DFT results

r²SCAN run on Al4 Ni2 Ti1 W1 (Pmm2) finished: unit cell volume = 110.6 Å³, number of atoms in the cell = 8, volume per atom = 13.82 Å³